Calculated properties

Zr4NbGa3 (I4/mcm), (101) surface, 9.4 Å film; DFT-PBEsol; specific surface energy 1.99 J/m2
SrTeO4 (P2/c, no. 13), (010) surface, thickness t = 12.1 Å; PBEsol+D3 (remark: doubtful: it includes the strain energy of another functional's geometry); specific surface energy 0.69 J/m2
melilite-type ZnCa2Ge2O7, (201) surface; DFT-r2SCAN; specific surface energy 0.90 J/m2
CaC2O4 (Pmna, no. 53), (100) surface, top layer 2 O, then C; DFT-r2SCAN; specific surface energy 0.28 J/m2
In2BaO4 (P6_3, no. 173), (10-10) surface; DFT-r2SCAN (remark: perhaps lowered by a distortion); specific surface energy 0.87 J/m2
Ir2MgO6 (P4_2/mnm, no. 136), (110) surface, top layer 2 O, then O; DFT-r2SCAN; specific surface energy 1.31 J/m2
UHgPb2O8 (Pmmm, no. 47), (210) surface; DFT-r2SCAN; specific surface energy 0.81 J/m2
Al6Sr4O12Se (I-43m, no. 217), (110) surface; DFT-r2SCAN (remark: may be polar); specific surface energy 1.33 J/m2